* CeCoGe3 (space group I4mm): r²SCAN partial DOS of Ce 5d states at E$_{F}$ per eV and Ce atom 0.20, partial DOS of Ce 4f states at E$_{F}$ per eV and Ce atom 0.81, partial DOS of Co 3d states at E$_{F}$ per eV and Co atom 0.51, partial DOS of Ge 4s states at E$_{F}$ per eV and Ge atom 0.034, partial DOS of Ge 4p states at E$_{F}$ per eV and Ge atom 0.16
* Pu$_{2}$RuAg (space group P4/mmm, tetragonal): r²SCAN partial DOS of Pu 6d states at E$_{F}$ per eV and Pu atom 0.27, partial DOS of Pu 5f states at E$_{F}$ per eV and Pu atom 1.46, partial DOS of Ru 4d states at E$_{F}$ per eV and Ru atom 0.55, partial DOS of Ag 4d states at E$_{F}$ per eV and Ag atom 0.023
* ScMgRhAu (space group F$\bar{4}$3m, cubic): r²SCAN partial DOS of Sc 3d states at E$_{F}$ per eV and Sc atom 0.74, partial DOS of Rh 4d states at E$_{F}$ per eV and Rh atom 0.58, partial DOS of Au 5d states at E$_{F}$ per eV and Au atom 0.093
* Sr$_{3}$Mg$_{6}$Zn$_{5}$ (space group Pmmn, orthorhombic): r²SCAN partial DOS of Sr 4d states at E$_{F}$ per eV and Sr atom 0.91, partial DOS of Zn 3d states at E$_{F}$ per eV and Zn atom 0.005
* Pd$_{3}$Au$_{2}$In$_{3}$ (space group P6$_{3}$/mcm, hexagonal): r²SCAN partial DOS of Pd 4d states at E$_{F}$ per eV and Pd atom 0.22, partial DOS of Au 5d states at E$_{F}$ per eV and Au atom 0.13, partial DOS of In 5s states at E$_{F}$ per eV and In atom 0.11, partial DOS of In 5p states at E$_{F}$ per eV and In atom 0.47